tantalum trifluoride (TaF3) [Immm, No. 71] by rev-vdW-DF2 → unit cell volume (Z = 2) 103.0 Å³
BiMgNaI6 [P312, No. 149] by GGA-PBEsol → unit cell volume (Z = 1) 347.1 Å³
ThLaSe4Cl4 [C2, No. 5] by rev-vdW-DF2 → unit cell volume (Z = 2) 580.8 Å³
Rb3As9P2 [Pbcn, No. 60] by r2SCAN+rVV10 → unit cell volume (Z = 4) 1764 Å³
TiZrSc2N4 [R-3m, No. 166] by r²SCAN → unit cell volume (hexagonal axes) 264.5 Å³, number of atoms in the cell 24, volume per atom 11.02 Å³
cubic SrTiO3 [Pm-3m] by SevenNet-l3i5 (machine-learned potential) → unit cell volume (Z = 1) 61.34 Å³
Y2Sr2CP2 [P63/mmc, No. 194] by r²SCAN → unit cell volume (14 atoms) 382.5 Å³
MoCd8Hg3Te12 [P1, No. 1] by r2SCAN+rVV10 → unit cell volume (24 atoms) 826.8 Å³
SnCu2Cs2S4 [Fddd, No. 70] by r²SCAN → unit cell volume (72 atoms) 2149 Å³, volume per atom 29.85 Å³
SiPtO4 [P2/m, No. 10] by AM05 → unit cell volume (Z = 1) 55.90 Å³
MoCl3 [Pmmn] by GGA-PBE → unit cell volume 518.9 Å³, number of formula units Z 4, volume per atom 32.43 Å³
double perovskite OsYBa2O6 by GGA-PBEsol (remark: not the ground state) → unit cell volume (Z = 4) 575.0 Å³
CrBiCl6 [P63, No. 173] by r2SCAN+U+rVV10 → unit cell volume 446.9 Å³, number of atoms in the cell 16
AlBr2Cl [P21/c, No. 14] by r2SCAN+D4 → unit cell volume 512.3 Å³, number of atoms in the cell 16
Mo3CaP [P-3m1, No. 164] by r²SCAN → unit cell volume 758.8 Å³, number of atoms in the cell 40, volume per atom 18.97 Å³
VGaF3 [Pm-3m] by TPSSh → unit cell volume 70.00 Å³, number of formula units Z 1
AlSc3N4 [P-43m, No. 215] by r2SCAN0 → unit cell volume 106.6 Å³, number of formula units Z 1, volume per atom 13.33 Å³
Sr5BaSSe3Te2 [Cm, No. 8] by r²SCAN → unit cell volume 803.4 Å³, number of formula units Z 2, volume per atom 33.48 Å³
CdAg2Br2I2 [P1, No. 1] by GGA-PBEsol → unit cell volume 232.7 Å³, number of formula units Z 1, volume per atom 33.24 Å³
ThCr2Si2-type Rh2SrAs2 by r²SCAN → unit cell volume (10 atoms) 199.2 Å³
RbCa2Mo2O8(OH)·H2O [P1, No. 1] by HSE → unit cell volume 266.4 Å³, number of formula units Z 1
Nd5CeN6 [C2/m, No. 12] by r²SCAN → unit cell volume 404.4 Å³, number of atoms in the cell 24
SnPtLi3 [R3m, No. 160] by r²SCAN → unit cell volume (hexagonal axes) 242.9 Å³, number of formula units Z 3
Zn3Cd3S5Se [P3m1, No. 156] by PET-OMat-S (machine-learned potential) → unit cell volume 284.2 Å³, number of atoms in the cell 12